Simulation summary

GGA-PBEsol run on Ba2AgAuAs2 [P-6m2] finished: bulk modulus = 56 GPa
r²SCAN+rVV10 run on CsCl-type RbI [Pm-3m] finished: bulk modulus = 16 GPa; vs experimental value: bulk modulus = 10.1 GPa (CsCl structure, high-pressure phase, equation-of-state fit extrapolated to zero pressure, high-pressure X-ray diffraction)
GGA-PBEsol run on PdRu7Si4 [I-42m] finished: bulk modulus = 230 GPa
HSE run on Zn5HgO6 [C2/m] (remark: doubtful: the cell is unstable against strain in DFT) finished: bulk modulus = 171 GPa
r²SCAN+rVV10 run on La6IrSe3S2 [C2/m] finished: bulk modulus = 76 GPa
GGA-PBEsol run on RbV2S2O [P4/mmm], on the lattice of CsV2S2O finished: bulk modulus = 54 GPa
r²SCAN run on La3InB [Pm-3m] finished: bulk modulus = 46 GPa
r²SCAN run on BaCa2Cu2Ge2 [R-3m] finished: bulk modulus = 43 GPa
r²SCAN run on CaLaPt2As2 [P-3m1] finished: bulk modulus = 95 GPa
PET-OMat-S (machine-learned potential) run on V7Al [Cmmm] finished: bulk modulus = 160 GPa
r²SCAN run on YNi4In [F-43m] finished: bulk modulus = 148 GPa
r²SCAN+rVV10 run on In4Se5S [I-4m2] finished: bulk modulus = 49 GPa
r²SCAN+rVV10 run on Au2GeTe2 [P2_1/c] finished: bulk modulus = 29 GPa
r²SCAN run on Li3AuS2 [Ibam] finished: bulk modulus = 42 GPa
r²SCAN+rVV10 run on In5GeSb3Te [P1] finished: bulk modulus = 45 GPa
r²SCAN run on Dy4PdGa12 [Im-3m] finished: bulk modulus = 88 GPa